{"compound": "Cs2SiAs2", "space_group": "P4_2/mcm", "method": "HSEsol", "magnetic moment per formula unit [μB]": 0.00}
{"compound": "FePd4Mn4", "space_group": "C2/m", "method": "DFT-PBEsol", "remark": "not the ground state", "magnetic moment per formula unit [μB]": 19.14}
{"compound": "Sc13Zr3", "space_group": "Amm2", "method": "DFT-r2SCAN", "magnetic moment per formula unit [μB]": 6.83}
{"compound": "MnPd3O8", "space_group": "R-3m", "method": "DFT-r2SCAN", "magnetic moment per formula unit [μB]": 0.00}
{"compound": "Ga3AsTe2Se", "space_group": "Cm", "method": "r²SCAN+rVV10", "magnetic moment per formula unit [μB]": 0.00}
{"compound": "Cs3Te2S", "space_group": "C2/m", "method": "r²SCAN+rVV10", "magnetic moment per formula unit [μB]": 0.00}
{"compound": "RbCuZrTe3", "space_group": "Cmc21", "method": "DFT-HSE06", "magnetic moment per formula unit [μB]": 0.00}
{"compound": "Ba2LaBO5", "space_group": "I4/mcm", "method": "DFT-HSE06", "magnetic moment per formula unit [μB]": 0.00}
{"compound": "Eu(OH)2", "space_group": "Pnma", "method": "DFT-PBE", "magnetic moment per formula unit [μB]": 6.97}
{"compound": "CuTi11O24", "space_group": "Immm", "method": "r²SCAN+U", "magnetic moment per formula unit [μB]": 0.00}
{"compound": "FeInZrSe3", "space_group": "Cmcm", "method": "DFT-r2SCAN", "magnetic moment per formula unit [μB]": 0.00}
{"compound": "MoVSe4", "space_group": "P-6m2", "method": "rev-vdW-DF2", "magnetic moment per formula unit [μB]": 0.86}
{"compound": "TlNbO4", "space_group": "P2/c", "method": "DFT-r2SCAN", "magnetic moment per formula unit [μB]": 0.00}
{"compound": "Ce3Th2PaN6", "space_group": "C2/m", "method": "DFT-r2SCAN", "magnetic moment per formula unit [μB]": 0.00}
{"compound": "CrNiRh2", "space_group": "P4/mmm", "method": "DFT-r2SCAN", "magnetic moment per formula unit [μB]": 0.8}
{"compound": "CdMn2TiO6", "space_group": "R3", "method": "DFT-r2SCAN", "magnetic moment per formula unit [μB]": 8.0}
{"compound": "VCl", "space_group": "Fm-3m", "method": "SCAN", "remark": "not the ground state", "magnetic moment per formula unit [μB]": 3.69}
{"compound": "LaPrAg2O5", "space_group": "Cm", "method": "DFT-PBEsol", "remark": "another spin order may be lower", "magnetic moment per formula unit [μB]": 1.25}
{"compound": "FeUO4", "space_group": "Pbcn", "method": "DFT-r2SCAN", "magnetic moment per formula unit [μB]": 0.00}
{"compound": "Sr2SiS4", "space_group": "P21/m", "method": "r²SCAN+rVV10", "magnetic moment per formula unit [μB]": 0.00}
{"compound": "Ca2UO5", "space_group": "P2_1/c", "method": "DFT-r2SCAN", "magnetic moment per formula unit [μB]": 0.00}
{"compound": "K2MnTe2", "space_group": "Ibam", "method": "r²SCAN+rVV10", "magnetic moment per formula unit [μB]": 0.00}
{"compound": "spinel Co2TiO4", "space_group": "Fd-3m", "method": "DFT-HSE06", "magnetic moment per formula unit [μB]": 6.00}
{"compound": "NaGd2RuO6", "space_group": "P2_1/c", "method": "DFT-r2SCAN", "magnetic moment per formula unit [μB]": 0.00}